Computed values

At the r2SCAN level, HfZrTiNi<sub>2</sub>Pd<sub>2</sub>As<sub>4</sub> (Pm, No. 6) shows a DOS(E<sub>F</sub>) of 0.18 per eV per atom. According to r2SCAN, Na<sub>2</sub>ZnSi<sub>2</sub>S<sub>6</sub> (Cc, No. 9) has a principal EFG component V<sub>zz</sub> at the Zn site of -0.81 ×10²¹ V/m², a η of the EFG at Zn of 0.71, a magnitude of C<sub>Q</sub>(Zn) of 2.40 MHz and a Zn NQR frequency ν<sub>NQR</sub> (highest line) of 0.666 MHz. At the GW (G₀W₀@r²SCAN) level, Cs2AgI (P4/mmm) shows a theoretical minimum direct energy gap of 3.027 eV. According to r2SCAN, HfCuGa<sub>2</sub> (Cmcm, No. 63) has an average interband dielectric loss factor ε″ over the 800–2500 nm band of 32. According to r2SCAN, Sr2VO4Cl (Pbcm) has an occupation n_3d per V atom of 3.0, an occupied V 3d band center relative to the valence band maximum of -2.77 eV, an occupation n_2p per O atom of 5.0, an occupied O 2p band center relative to the valence band maximum of -1.68 eV, an occupation n_3p per Cl atom of 5.8 and an occupied Cl 3p band center relative to the valence band maximum of -1.01 eV. According to r²SCAN+U and HSE06, O3-type NaVS<sub>2</sub> has a high-frequency dielectric constant ε<sub>∞</sub> of 6.22, a lattice contribution to the permittivity ε<sub>latt</sub> of 6.02, a RI of 2.49, a birefringence Δn of 0.598, a reflectivity below the band gap of 0.183 and an optical polarizability of 11.1 Å³ per formula unit. At the r²SCAN+rVV10 level, hexagonal GeSb4Te7 (P-3m1) shows a shear modulus of 23 GPa and an E-modulus of 56 GPa. According to r²SCAN shifted to the HSE06 gap, AuP (Imma, No. 74) has a refractive index extrapolated to infinite wavelength of 3.19, a high-frequency dielectric constant ε<sub>∞</sub> of 10.2, a refractive index at 589 nm of 4.02, an optical birefringence (λ → ∞) of 0.318, a refractive-index anisotropy at 589 nm of 0.877 and a direct optical absorption onset E<sub>onset</sub> at 1 μm⁻¹ of 1.87 eV.